{"formula": "MoTe2 (molybdenum(IV) telluride)", "sg": "P21/m", "xc": "r2SCAN+D3(BJ)", "unit-cell volume (12 atoms) [Å³]": 308.5}
{"formula": "Sc3O4", "sg": "P21/c", "xc": "r²SCAN", "unit-cell volume (Z = 8) [Å³]": 725.8, "volume per atom [Å³]": 12.96}
{"formula": "HgK2SiS2Se2", "sg": "C2", "xc": "r²SCAN", "unit-cell volume [Å³]": 416.7, "number of atoms in the cell": 16}
{"formula": "galena (PbS)", "sg": "Fm-3m", "xc": "r2SCAN+rVV10", "unit-cell volume [Å³]": 209.8, "number of formula units Z": 4}
{"formula": "A15 trivanadium silicide", "xc": "rVV10", "unit-cell volume [Å³]": 104.9, "number of formula units Z": 2}
{"formula": "AgCrSnS4", "sg": "Imma", "xc": "r²SCAN", "unit-cell volume [Å³]": 576.0, "number of formula units Z": 4}
{"formula": "chalcostibite copper antimony disulphide", "sg": "Pnma", "xc": "r2SCAN+rVV10", "unit-cell volume [Å³]": 328.6, "number of atoms in the cell": 16}
{"formula": "Zn4Cd4Se7Te", "sg": "Pmm2", "xc": "PET-OMat-S (machine-learned potential)", "unit-cell volume [Å³]": 437.9, "number of formula units Z": 1}
{"formula": "CdNaCsS2", "sg": "I-4m2", "xc": "HSE", "unit-cell volume [Å³]": 285.3, "number of atoms in the cell": 10, "volume per atom [Å³]": 28.53}
{"formula": "HfNiIrIn", "sg": "F-43m", "xc": "r²SCAN", "unit-cell volume [Å³]": 260.2, "number of atoms in the cell": 16}
{"formula": "InMo3N5", "sg": "P31m", "xc": "r²SCAN", "unit-cell volume (Z = 6) [Å³]": 601.6}
{"formula": "Cr2GaC (chromium gallium carbide)", "sg": "P63/mmc", "xc": "r2SCANh", "unit-cell volume (8 atoms) [Å³]": 96.56}
{"formula": "KBC2N4", "sg": "I-42d", "xc": "r²SCAN", "unit-cell volume [Å³]": 446.4, "number of atoms in the cell": 32, "volume per atom [Å³]": 13.95}
{"formula": "Ta3GeSn2", "sg": "P3m1", "xc": "GGA-PBE", "unit-cell volume (Z = 1) [Å³]": 138.7}
{"formula": "VRuBe4", "sg": "F-43m", "xc": "r²SCAN", "unit-cell volume (Z = 4) [Å³]": 224.4}
{"formula": "Al3InNi2", "sg": "Fmm2", "xc": "GGA-PBEsol", "unit-cell volume [Å³]": 355.1, "number of formula units Z": 4}